First-principles data

Compound, Symmetry, Method, Young's modulus calculated with HSE06 [GPa], Modulus of rigidity from HSE06 [GPa], B0 [GPa]
ZnV3O4, Pm-3m, HSE06, 228, 88, 186